DFT results

SrIBr (C2/m) by r2SCAN+rVV10 -> distance to the convex hull 71 meV atom⁻¹, energy of cohesion 3.77 eV/atom, D_calc 3.95 g/cm³, E_form (SOC) -2.131 eV/atom
monoclinic CsLiCdBr4 (P2_1/m) by r2SCAN+rVV10 -> distance to the convex hull 61 meV atom⁻¹, energy of cohesion 2.88 eV/atom, D_calc 4.23 g/cm³
triclinic Sr2NiIrO6 (P1) by r2SCAN+U -> distance to the convex hull 0.0 meV atom⁻¹, D_calc 7.12 g/cm³, E_form (SOC) -2.021 eV/atom
CaCrF5 (P21/c) by r2SCAN+U -> distance to the convex hull 9 meV atom⁻¹, D_calc 3.20 g/cm³
monoclinic Mn2VSbO6 (P2_1/c) by r2SCAN+U -> distance to the convex hull 35 meV atom⁻¹, D_calc 5.80 g/cm³, E_form (SOC) -2.041 eV/atom
orthorhombic LiBaNdS3 (Pnma) by r2SCAN+rVV10 (remark: 4f levels left out) -> distance to the convex hull 0.0 meV atom⁻¹, D_calc 4.29 g/cm³
Ga7Se10 (R32) by r2SCAN+rVV10 -> distance to the convex hull 3 meV atom⁻¹, energy of cohesion 3.53 eV/atom, D_calc 4.98 g/cm³
monoclinic CsGaTiO4 (Cm) by r2SCAN meta-GGA -> distance to the convex hull 0.0 meV atom⁻¹, energy of cohesion 5.41 eV/atom, D_calc 3.95 g/cm³